DFT results

When Cs2MgZnCl6 (Fm-3m) is calculated with DFT-HSE06, the magnetic moment is 0.00 μB per formula unit.
We ran DFT-r2SCAN on Sr6Zn2In (Immm) and found that its magnetic moment is 0.08 μB per formula unit.
When PrAgTe2 (P-421m) is calculated with r²SCAN+rVV10 (remark: 4f moments left out), the magnetic moment is 0.00 μB per formula unit.
We ran DFT-r2SCAN on Ba8Hf6O19(O2) (P1) and found that its magnetic moment is 0.00 μB per formula unit.
When Bi2ZnMnO6 (R3) is calculated with r²SCAN+U, the magnetic moment is 0.00 μB per formula unit.
We ran r²SCAN+U on Ca3CeAgV3O13 (P-1) and found that its magnetic moment is 0.00 μB per formula unit.
We ran DFT-r2SCAN on Fe2As (F-43m) and found that its magnetic moment is 0.00 μB per formula unit.
We ran DFT-PBEsol on Al2Co3RhNi2 (Fmmm) (remark: another spin order may be lower) and found that its magnetic moment is 5.02 μB per formula unit.
We ran DFT-r2SCAN on Zr10Ga3Bi3 (P-62m) and found that its magnetic moment is 0.00 μB per formula unit.
When TmAuGe (P63mc) is calculated with DFT-HSE06 (remark: other calculations of this phase find no net moment), the magnetic moment is 1.99 μB per formula unit.
When BaPbCl4 (Pmc21) is calculated with DFT-r2SCAN, the magnetic moment is 0.00 μB per formula unit.
We ran PW91 on La2MnSiO6 (P-1) (remark: not the ground state) and found that its magnetic moment is 5.0 μB per formula unit.
When FePt2 (P-3m1) is calculated with MS2 (remark: another spin order may be lower), the magnetic moment is 3.76 μB per formula unit.
When EuSrHfZrO6 (F-43m) is calculated with LAK (remark: another spin order may be lower), the magnetic moment is 7.0 μB per formula unit.
When Bi2HgS4 (C2/m) is calculated with r²SCAN+rVV10, the magnetic moment is 0.00 μB per formula unit.
We ran DFT-r2SCAN on Pt3Au2Hg2Cd4 (Cmmm) and found that its magnetic moment is 0.00 μB per formula unit.